Simulation summary

| formula | symmetry | functional | result |
|---|---|---|---|
| Zr3Be4H | Imm2 | DFT-r2SCAN | volumetric mass density 4.82 g cm⁻³; crystal binding energy relative to isolated atoms 4.57 eV/atom; electronic density of states at the Fermi level N(E_F) 0.48 per eV per atom |
| orthorhombic MoTc3Al2B4 | Pmm2 | DFT-r2SCAN | volumetric mass density 7.41 g cm⁻³; E_hull (compound itself excluded from the hull) 220 meV per atom; crystal binding energy relative to isolated atoms 5.94 eV/atom; electronic density of states at the Fermi level N(E_F) 0.49 per eV per atom |
| orthorhombic TlHgBr3 | Cmcm | r2SCAN+rVV10 | volumetric mass density 7.13 g cm⁻³; E_hull (compound itself excluded from the hull) 13 meV per atom; crystal binding energy relative to isolated atoms 2.22 eV/atom |
| orthorhombic Cu2Cl3 | Imm2 | r2SCAN+rVV10 | volumetric mass density 3.68 g cm⁻³; E_hull (compound itself excluded from the hull) 29 meV per atom; crystal binding energy relative to isolated atoms 3.16 eV/atom; electronic density of states at the Fermi level N(E_F) 0.78 per eV per atom |